| crystal | symmetry | system | method | remark | result |
|---|---|---|---|---|---|
| BaPt6B4 | P-3m1 | - | r2SCAN meta-GGA | - | G 40.4 GPa; E-modulus 113 GPa; Poisson ratio (ν) 0.39; crystallographic density Dx 12.7 g cm⁻³; K 174 GPa; universal anisotropy factor AU 2.6 |
| RbKNaRhH6 | P3m1 | - | BLYP | - | volume per atom 18.6 A^3/atom |
| P63/mmc Nb4AlC3(0001) on Fddd RuGa2(001) | - | - | r²SCAN+rVV10 with HSE06 band edges | this method failed a lab check: a barrier's change between two metals on one substrate | Schottky barrier Φn 0.782 eV; Schottky barrier Φp -0.193 eV |
| ordered Mg0.5Zn0.5F2 | C2/m | - | r²SCAN+rVV10 | - | effective valence band density of states (300 K) 5.8e+20 per cm³; energy separation ΔE to the next valence band 0.07 eV |
| LiSrPuSe3 | P21/m | - | r²SCAN+rVV10 | - | heat of formation -1.91 eV per atom |
| BaPuV2O8 | C2/m | - | r²SCAN+U | - | number of 5p electrons per barium atom in filled states 5.9; VBM-referenced center of mass of the occupied Ba 5p partial DOS -10.70 eV; number of 6d electrons per plutonium atom in filled states 1.3; VBM-referenced center of mass of the occupied Pu 6d partial DOS -3.48 eV; number of 5f electrons per plutonium atom in filled states 4.7; VBM-referenced center of mass of the occupied Pu 5f partial DOS -1.38 eV |
| Y2Ga3Al3 | R-3m | - | r2SCAN meta-GGA | - | size of the Al NMR quadrupolar coupling CQ 3.32 MHz; maximum aluminum nuclear quadrupole resonance (NQR) frequency 0.950 MHz |
| Ba3La2(CO3)5F2 | C2/m | - | r2SCAN meta-GGA | without LO-TO splitting | maximum zone-center phonon frequency (no LO-TO splitting) 1538 1/cm |
| Fe4Co3PtNi2 | P4mm | (110) surface, 6.0 Å film | r2SCAN meta-GGA | - | net magnetization 1.96 μ_B/atom |
| brannerite-type CuV2O6 | C2/m | - | r²SCAN+U | - | E_hull 1 meV per atom; crystallographic density Dx 4.38 g cm⁻³ |
| HfZr2N | Immm | - | MACE-MPA-0 (machine-learned potential) | without LO-TO splitting | maximum zone-center phonon frequency (no LO-TO splitting) 475 1/cm |
| Ba2CaAg2S4 | C2/m | (010) slab, 8.1 Å thin film | vdW-DF-C09 | doubtful: it includes the strain energy of another functional's geometry | γ_surf 1.17 J m⁻² |
| La2ZnAl | P4/mmm | (100) surface, ending in half a plane of ZnAl over 2 La | r2SCAN meta-GGA | - | WF 3.50 eV |
| Rb2NiAuBr6 | I4/mmm | - | r²SCAN+U+rVV10 | - | energy separation to the next valence band of the same spin 0.47 eV |
| CsSnTeS2 | P1 | - | r2SCAN meta-GGA | - | bulk modulus K 15 GPa |
| Sc3B4Se | P-6m2 | - | DFT (PBEsol) | - | crystallographic density Dx 4.47 g cm⁻³; energy above the lowest-energy combination of other phases 86 meV per atom; density of states at the Fermi level 0.39 per eV per atom |